mohrite ((NH4)2Fe(SO4)2·6H2O)
functional: r²SCAN+U+rVV10 shifted to the HSE06 gap
RI (long-wavelength limit): 1.53
ion-clamped dielectric constant: 2.34
refractive index at 589 nm: 1.54
zero-frequency electronic birefringence Δn(0): 0.016
birefringence at a wavelength of 589 nm: 0.016
Abbe number Vd: 75
lab value: refractive index 1.4915 (monoclinic), size of the birefringence 0.0119 (monoclinic Tutton's salt, single crystal, at 589 nm)

monoclinic CuMg9O10 (C2/m), (30-1)-oriented surface, top layer CuMg9O10, then CuMg9O10, from the bulk band edges
functional: HSE06 hybrid DFT
surface ionization energy: 5.16 eV

carbon monofluoride/WTeS heterobilayer
functional: r²SCAN+rVV10
interlayer binding energy per unit area: 15.6 meV Å⁻²
van der Waals gap: 3.00 Å

Zr3GaN (Cmcm)
functional: WC
remark: doubtful: it includes the strain energy of another functional's geometry
ΔHf: -1.26 eV/atom